Calculated properties

| Formula | Space group | Method | Result |
|---|---|---|---|
| Ca$_{5}$Zn$_{6}$ | Cmmm, #65 | DFT (r2SCAN) | ε$_{2}$ at 0.5 eV excluding the intraband (Drude) term 72; ε$_{2}$ at 0.75 eV excluding the intraband (Drude) term 41; ε$_{2}$ at 1 eV excluding the intraband (Drude) term 26; ε$_{2}$ at 1.25 eV excluding the intraband (Drude) term 20; ε$_{2}$ at 1.5 eV excluding the intraband (Drude) term 15; ε$_{2}$ at 2 eV excluding the intraband (Drude) term 7.2 |
| dizirconium carbide | Pnma, #62 | DFT (r2SCAN) | ε$_{2}$ at 3 eV excluding the intraband (Drude) term 11; ε$_{2}$ at 5 eV excluding the intraband (Drude) term 9.7 |
| Li$_{4}$Pt$_{3}$Si | R32, #155 | DFT (r2SCAN) | ε$_{2}$ at 3 eV excluding the intraband (Drude) term 12; ε$_{2}$ at 5 eV excluding the intraband (Drude) term 5.4 |
| Ti$_{6}$CN$_{2}$ | P4$_{2}$/mnm, #136 | DFT (r2SCAN) | ε$_{2}$ at 3 eV excluding the intraband (Drude) term 14; ε$_{2}$ at 5 eV excluding the intraband (Drude) term 7.9 |
| Sc$_{5}$Si$_{2}$Sb$_{2}$ | Cmce, #64 | DFT (r2SCAN) | ε$_{2}$ at 3 eV excluding the intraband (Drude) term 11; ε$_{2}$ at 5 eV excluding the intraband (Drude) term 10 |
| Nd$_{2}$Co$_{2}$SiC | Immm, #71 | DFT (r2SCAN) | ε$_{2}$ at 0.5 eV excluding the intraband (Drude) term 63; ε$_{2}$ at 0.75 eV excluding the intraband (Drude) term 48; ε$_{2}$ at 1 eV excluding the intraband (Drude) term 29; ε$_{2}$ at 1.25 eV excluding the intraband (Drude) term 25; ε$_{2}$ at 1.5 eV excluding the intraband (Drude) term 21; ε$_{2}$ at 2 eV excluding the intraband (Drude) term 17 |
| Mg$_{6}$Pt$_{2}$Ag | P$\bar{3}$m1, #164 | DFT (r2SCAN) | ε$_{2}$ at 3 eV excluding the intraband (Drude) term 7.9; ε$_{2}$ at 5 eV excluding the intraband (Drude) term 3.8 |
| MgNiPd$_{2}$ | P4/mmm, #123 | DFT (r2SCAN) | ε$_{2}$ at 3 eV excluding the intraband (Drude) term 11; ε$_{2}$ at 5 eV excluding the intraband (Drude) term 5.1 |
| Ni$_{8}$BP$_{2}$ | C2/m, #12 | DFT (r2SCAN) | ε$_{2}$ at 0.5 eV excluding the intraband (Drude) term 37; ε$_{2}$ at 0.75 eV excluding the intraband (Drude) term 33; ε$_{2}$ at 1 eV excluding the intraband (Drude) term 37; ε$_{2}$ at 1.25 eV excluding the intraband (Drude) term 32; ε$_{2}$ at 1.5 eV excluding the intraband (Drude) term 28; ε$_{2}$ at 2 eV excluding the intraband (Drude) term 18 |
| Sr$_{2}$Zn$_{5}$Ga | Cmcm, #63 | DFT (r2SCAN) | ε$_{2}$ at 0.5 eV excluding the intraband (Drude) term 105; ε$_{2}$ at 0.75 eV excluding the intraband (Drude) term 62; ε$_{2}$ at 1 eV excluding the intraband (Drude) term 47; ε$_{2}$ at 1.25 eV excluding the intraband (Drude) term 28; ε$_{2}$ at 1.5 eV excluding the intraband (Drude) term 19; ε$_{2}$ at 2 eV excluding the intraband (Drude) term 17 |
| Pt$_{3}$Al$_{5}$Si | C2/c, #15 | DFT (r2SCAN) | ε$_{2}$ at 0.5 eV excluding the intraband (Drude) term 105; ε$_{2}$ at 0.75 eV excluding the intraband (Drude) term 49; ε$_{2}$ at 1 eV excluding the intraband (Drude) term 26; ε$_{2}$ at 1.25 eV excluding the intraband (Drude) term 15; ε$_{2}$ at 1.5 eV excluding the intraband (Drude) term 8.6; ε$_{2}$ at 2 eV excluding the intraband (Drude) term 3.9 |
| RuRh$_{3}$Pt$_{4}$ | C2/m, #12 | DFT (r2SCAN) | ε$_{2}$ at 3 eV excluding the intraband (Drude) term 12; ε$_{2}$ at 5 eV excluding the intraband (Drude) term 4.3 |
| EuYIn2 | P4/mmm | DFT (r2SCAN) | ε$_{2}$ at 0.5 eV excluding the intraband (Drude) term 27; ε$_{2}$ at 0.75 eV excluding the intraband (Drude) term 41; ε$_{2}$ at 1 eV excluding the intraband (Drude) term 26; ε$_{2}$ at 1.25 eV excluding the intraband (Drude) term 24; ε$_{2}$ at 1.5 eV excluding the intraband (Drude) term 26; ε$_{2}$ at 2 eV excluding the intraband (Drude) term 25 |
| Ba$_{2}$InBi$_{2}$ | Cmc2$_{1}$, #36 | r2SCAN+rVV10 | ε$_{2}$ at 3 eV excluding the intraband (Drude) term 14; ε$_{2}$ at 5 eV excluding the intraband (Drude) term 5.8 |
| Sr2NiCu3Ge4 | P-4m2 | DFT (r2SCAN) | ε$_{2}$ at 0.5 eV excluding the intraband (Drude) term 58; ε$_{2}$ at 0.75 eV excluding the intraband (Drude) term 41; ε$_{2}$ at 1 eV excluding the intraband (Drude) term 29; ε$_{2}$ at 1.25 eV excluding the intraband (Drude) term 28; ε$_{2}$ at 1.5 eV excluding the intraband (Drude) term 16; ε$_{2}$ at 2 eV excluding the intraband (Drude) term 8.5 |
| Ag$_{5}$In$_{6}$ | C2/m, #12 | DFT (r2SCAN) | ε$_{2}$ at 0.5 eV excluding the intraband (Drude) term 168; ε$_{2}$ at 0.75 eV excluding the intraband (Drude) term 100; ε$_{2}$ at 1 eV excluding the intraband (Drude) term 62; ε$_{2}$ at 1.25 eV excluding the intraband (Drude) term 38; ε$_{2}$ at 1.5 eV excluding the intraband (Drude) term 24; ε$_{2}$ at 2 eV excluding the intraband (Drude) term 12 |
| Ca$_{2}$Au$_{4}$Zn$_{3}$In | P$\bar{4}$m2, #115 | DFT (r2SCAN) | ε$_{2}$ at 3 eV excluding the intraband (Drude) term 4.2; ε$_{2}$ at 5 eV excluding the intraband (Drude) term 5.4 |
| SrMgSn$_{6}$ | Amm2, #38 | DFT (r2SCAN) | ε$_{2}$ at 0.5 eV excluding the intraband (Drude) term 118; ε$_{2}$ at 0.75 eV excluding the intraband (Drude) term 80; ε$_{2}$ at 1 eV excluding the intraband (Drude) term 53; ε$_{2}$ at 1.25 eV excluding the intraband (Drude) term 41; ε$_{2}$ at 1.5 eV excluding the intraband (Drude) term 39; ε$_{2}$ at 2 eV excluding the intraband (Drude) term 26 |
| Sr$_{2}$CaPt$_{4}$Sb$_{3}$ | P$\bar{4}$m2, #115 | DFT (r2SCAN) | ε$_{2}$ at 0.5 eV excluding the intraband (Drude) term 35; ε$_{2}$ at 0.75 eV excluding the intraband (Drude) term 22; ε$_{2}$ at 1 eV excluding the intraband (Drude) term 22; ε$_{2}$ at 1.25 eV excluding the intraband (Drude) term 18; ε$_{2}$ at 1.5 eV excluding the intraband (Drude) term 14; ε$_{2}$ at 2 eV excluding the intraband (Drude) term 9.2 |
| Sc$_{5}$Rh$_{3}$ | Cmmm, #65 | DFT (r2SCAN) | ε$_{2}$ at 0.5 eV excluding the intraband (Drude) term 60; ε$_{2}$ at 0.75 eV excluding the intraband (Drude) term 58; ε$_{2}$ at 1 eV excluding the intraband (Drude) term 43; ε$_{2}$ at 1.25 eV excluding the intraband (Drude) term 29; ε$_{2}$ at 1.5 eV excluding the intraband (Drude) term 24; ε$_{2}$ at 2 eV excluding the intraband (Drude) term 16 |
| YNi$_{3}$AlB | P6/mmm, #191 | DFT (r2SCAN) | ε$_{2}$ at 0.5 eV excluding the intraband (Drude) term 39; ε$_{2}$ at 0.75 eV excluding the intraband (Drude) term 25; ε$_{2}$ at 1 eV excluding the intraband (Drude) term 29; ε$_{2}$ at 1.25 eV excluding the intraband (Drude) term 18; ε$_{2}$ at 1.5 eV excluding the intraband (Drude) term 18; ε$_{2}$ at 2 eV excluding the intraband (Drude) term 13 |
| Cu$_{5}$Au | Cmmm, #65 | DFT (r2SCAN) | ε$_{2}$ at 3 eV excluding the intraband (Drude) term 7.3; ε$_{2}$ at 5 eV excluding the intraband (Drude) term 5.6 |
| YScNi2Si4 | Amm2 | DFT (r2SCAN) | ε$_{2}$ at 0.5 eV excluding the intraband (Drude) term 45; ε$_{2}$ at 0.75 eV excluding the intraband (Drude) term 23; ε$_{2}$ at 1 eV excluding the intraband (Drude) term 18; ε$_{2}$ at 1.25 eV excluding the intraband (Drude) term 17; ε$_{2}$ at 1.5 eV excluding the intraband (Drude) term 17; ε$_{2}$ at 2 eV excluding the intraband (Drude) term 18 |
| Sc$_{5}$Rh$_{6}$In | Cmmm, #65 | DFT (r2SCAN) | ε$_{2}$ at 3 eV excluding the intraband (Drude) term 8.0; ε$_{2}$ at 5 eV excluding the intraband (Drude) term 13 |